First-principles data

triclinic C2H6N8O5 (P-1, #2) was studied in hybrid DFT (HSE06), where its calculated lowest direct bandgap equals 4.91 eV and its calculated band gap including spin-orbit coupling equals 4.91 eV. Within hybrid DFT (HSE06), tetragonal Mn(VO)2(PO4)2·4H2O (I4/m, #87) is found to have a calculated lowest direct bandgap of 3.78 eV.